1. non-crystalline Si0.419C0.378N0.203:H (26 at.% H, density 2.413 g/cm³): r²SCAN+rVV10 (remark: a learned potential made the glass) Young's modulus 174.204 GPa, mean bond length 1.828 Å, formation energy -0.201 eV/atom, pressure -1.118 GPa